DFT results

When the (110) Ag3(CO3)2 surface (P-1, no. 2) is calculated with DFT (r2SCAN), the work function is 5.38 eV. We ran DFT-PBEsol on the (010) V5Co surface (Cmmm, no. 65) (18.3 Å film) and found that its work function is 4.88 eV. When the (10-10) chromium germanium carbide MAX phase surface (P6_3/mmc, no. 194) is calculated with DFT-PBEsol, the work function is 4.36 eV. When the (010) surface of FeN2 (Pnnm) (9.1 Å film) is calculated with DFT-PBEsol, the work function is 4.25 eV. When the (010) Sr5Si4 surface (C2/m, no. 12) (4.8 Å film) is calculated with hybrid DFT (HSE06), the work function is 2.37 eV. We ran HSEsol on an atomically thin sheet of TaMoS2Se2 (P2/m, no. 10) (2 layers) and found that its work function is 5.73 eV. When the (101) SrPt2Ge2 surface (P4/nmm, no. 129) (top layer PtGe, then PtGe and PtGe) is calculated with DFT (r2SCAN), the work function is 4.86 eV. When the (110) Nb3IrPt2 surface (P4/mmm, no. 123) (4.0 Å film) is calculated with DFT (r2SCAN), the work function is 4.30 eV. We ran DFT (r2SCAN) on the (201) MgV6O15 surface (Cm, no. 8) (top layer MgO, then O) and found that its work function is 4.72 eV. When the (11-20) surface of HfZrAsP (P-3m1) (7.4 Å film) is calculated with DFT-PBEsol, the work function is 4.06 eV. When the (10-10) hexagonal HfRuP surface (top layer half a layer of Ru, then P) is calculated with DFT (r2SCAN), the work function is 3.99 eV. We ran DFT (r2SCAN) on the (10-11) BaAg6F12 surface (R-3m, no. 166) (top layer Ag (out of AgF2), then 2 F (out of AgF2) and 2 F) and found that its work function is 6.94 eV. When the (100) BaPd2Sb2 surface (P4/nmm, no. 129) (4.7 Å film) is calculated with r²SCAN+SOC, the work function is 3.49 eV. We ran DFT (r2SCAN) on the (111) surface of WMo (Fd-3m) (ending in Mo over W) and found that its work function is 4.11 eV. We ran DFT (r2SCAN) on the (010) Zr3ZnO surface (Cmcm, no. 63) and found that its work function is 3.51 eV. We ran DFT-PBEsol on the (112) surface of HfCuSiAs (P4/nmm) and found that its work function is 4.49 eV. When the (110) L21 LaCu2In surface is calculated with DFT (r2SCAN), the work function is 2.93 eV. When the (210) SmRhBi surface (Pnma, no. 62) is calculated with DFT (r2SCAN), the work function is 3.64 eV. We ran v2-sregTM on the (110) LaZnAl surface (C2/m, no. 12) (7.9 Å film) and found that its work function is 3.22 eV. When the (010) Y2Co2In surface (Cmmm, no. 65) (top layer Y, then Co) is calculated with DFT (r2SCAN), the work function is 3.03 eV. When the (310) Eu3Ag2 surface (P4/mbm, no. 127) (top layer Ag, then 2 Eu) is calculated with DFT (r2SCAN), the work function is 2.79 eV. When the (010) Rh2Al9 surface (P2_1/c, no. 14) (top layer Al, then Al) is calculated with DFT (r2SCAN), the work function is 4.33 eV. We ran DFT (r2SCAN) on the (0001) BaPdZn surface (P6_3/mmc, no. 194) and found that its work function is 1.94 eV. When the (010) MnV3(PO4)4 surface (Pm, no. 6) (top layer 2 O, then MnVP2O4) is calculated with DFT (r2SCAN), the work function is 6.23 eV.